When Sc2WMoC3 (Cm) is calculated with r²SCAN, the color coordinate L* is 73, the CIE a* is -1, the CIELAB b* (+ yellow, − blue) is 7 and the colour coordinate C* (CIELAB) is 7.

We ran r²SCAN on Zr5PdSb3 (No. 193) and found that its color coordinate L* is 75, its CIE a* is 1, its CIELAB b* (+ yellow, − blue) is 7 and its colour coordinate C* (CIELAB) is 7.